r2SCAN predicts that tetragonal yttrium manganese germanide (YMn4Ge6) (space group I-42m, tetragonal) has a convex hull distance ΔE_hull of 189 meV per atom, a cohesive energy of the solid of 3.80 eV atom⁻¹, an electronic density of states at the Fermi level N(E_F) of 0.30 per eV per atom, a bare Sommerfeld coefficient of 7.7 mJ/(mol K²) and a crystallographic density D_x of 6.73 g cm⁻³.
r2SCAN predicts that tetragonal lanthanum nickel iridium antimonide (La2NiIr4Sb3) (space group P-4m2, tetragonal) has a convex hull distance ΔE_hull of 55 meV per atom, a cohesive energy of the solid of 5.53 eV atom⁻¹, an electronic density of states at the Fermi level N(E_F) of 0.38 per eV per atom, a bare Sommerfeld coefficient of 9.0 mJ/(mol K²), a crystallographic density D_x of 11.83 g cm⁻³ and a SOC-corrected formation energy of -0.645 eV atom⁻¹.
r2SCAN predicts that monoclinic Ca2Ir2Sn3 intermetallic (space group C2/m, monoclinic) has a convex hull distance ΔE_hull of 58 meV per atom, a cohesive energy of the solid of 4.60 eV atom⁻¹, an electronic density of states at the Fermi level N(E_F) of 0.36 per eV per atom, a bare Sommerfeld coefficient of 5.95 mJ/(mol K²), a crystallographic density D_x of 8.69 g cm⁻³ and a SOC-corrected formation energy of -0.562 eV atom⁻¹.
r2SCAN gives orthorhombic CrFe5Ir6 intermetallic (space group Immm, orthorhombic) a convex hull distance ΔE_hull of 28 meV per atom, a cohesive energy of the solid of 5.98 eV atom⁻¹, an electronic density of states at the Fermi level N(E_F) of 0.43 per eV per atom, a bare Sommerfeld coefficient of 12.1 mJ/(mol K²), a crystallographic density D_x of 15.33 g cm⁻³ and a SOC-corrected formation energy of -0.176 eV atom⁻¹.
r2SCAN gives monoclinic nickel iron selenide (NiFe2Se4) (space group C2/m, monoclinic) a convex hull distance ΔE_hull of 100 meV per atom, a cohesive energy of the solid of 3.74 eV atom⁻¹, an electronic density of states at the Fermi level N(E_F) of 0.36 per eV per atom, a bare Sommerfeld coefficient of 5.95 mJ/(mol K²) and a crystallographic density D_x of 6.32 g cm⁻³.
r2SCAN+U gives monoclinic calcium erbium titanium oxide (Ca3ErTi4O12) (space group Pm, monoclinic) a convex hull distance ΔE_hull of 0.0 meV per atom, an electronic density of states at the Fermi level N(E_F) of 0.16 per eV per atom, a bare Sommerfeld coefficient of 7.6 mJ/(mol K²), a crystallographic density D_x of 4.98 g cm⁻³ and a non-4f contribution to the total magnetic moment of 1 μB per formula unit.
r2SCAN gives Ba4MgIn2 (space group R-3m) a convex hull distance ΔE_hull of 71 meV per atom, a cohesive energy of the solid of 2.42 eV atom⁻¹, an electronic density of states at the Fermi level N(E_F) of 1.00 per eV per atom, a bare Sommerfeld coefficient of 16.45 mJ/(mol K²) and a crystallographic density D_x of 4.31 g cm⁻³.
r2SCAN gives LaNiRhIn (space group Pmma) a convex hull distance ΔE_hull of 32 meV per atom, a cohesive energy of the solid of 4.70 eV atom⁻¹, an electronic density of states at the Fermi level N(E_F) of 0.67 per eV per atom, a bare Sommerfeld coefficient of 6.28 mJ/(mol K²) and a crystallographic density D_x of 8.48 g cm⁻³.
r2SCAN+rVV10 predicts that La4GeAs2Se (space group P2/m) has a convex hull distance ΔE_hull of 14 meV per atom, a cohesive energy of the solid of 5.48 eV atom⁻¹, an electronic density of states at the Fermi level N(E_F) of 0.13 per eV per atom, a bare Sommerfeld coefficient of 2.48 mJ/(mol K²) and a crystallographic density D_x of 6.04 g cm⁻³.
r2SCAN gives V6CrSi (space group Pm-3) a convex hull distance ΔE_hull of 24 meV per atom, a cohesive energy of the solid of 4.76 eV atom⁻¹, an electronic density of states at the Fermi level N(E_F) of 0.53 per eV per atom, a bare Sommerfeld coefficient of 10.00 mJ/(mol K²) and a crystallographic density D_x of 6.20 g cm⁻³.
r2SCAN predicts that PrPdSi (space group P21/c) has a convex hull distance ΔE_hull of 0.0 meV per atom, an electronic density of states at the Fermi level N(E_F) of 0.39 per eV per atom, a bare Sommerfeld coefficient of 2.76 mJ/(mol K²) and a crystallographic density D_x of 7.23 g cm⁻³.
r2SCAN predicts that trigonal La3ScAl8 intermetallic (space group P3m1, trigonal) has a convex hull distance ΔE_hull of 52 meV per atom, a cohesive energy of the solid of 4.20 eV atom⁻¹, an electronic density of states at the Fermi level N(E_F) of 0.64 per eV per atom, a bare Sommerfeld coefficient of 18.1 mJ/(mol K²) and a crystallographic density D_x of 4.37 g cm⁻³.